DFT results

formula  space group  system  theory  remark  result
Bi2Ca5O2  P4/mmm  -  SevenNet-0 (machine-learned potential)  -  bulk modulus 49 GPa
strontium gallate  P21/c  antisite Ga on the Sr sublattice, site 4e at 0.46 0.74 0.15  r2SCAN with HSE06 band edges  -  zero phonon line (hole capture at charge 0) 3.55 eV; relaxation energy (hole capture at charge 0) 1.42 eV; mean phonon energy (hole capture at charge 0) 49 meV; classical barrier to nonradiative capture (hole capture at charge 0) 0.80 eV; emission peak if radiative (hole capture at charge 0) 2.13 eV; emission width at 300 K (hole capture at charge 0) 0.72 eV
Ba2CaC6O6N6  R-3  O vacancy  r2SCAN with HSE06 band edges  further charges may be stable  zero phonon line (electron capture at charge +1) 3.76 eV; relaxation energy (electron capture at charge +1) 1.51 eV; mean phonon energy (electron capture at charge +1) 110 meV; classical barrier to nonradiative capture (electron capture at charge +1) 0.83 eV; emission peak if radiative (electron capture at charge +1) 2.25 eV; emission width at 300 K (electron capture at charge +1) 0.97 eV
Sc4PTe2S  P2/m  -  DFT-r2SCAN  -  formation energy -1.65 eV/atom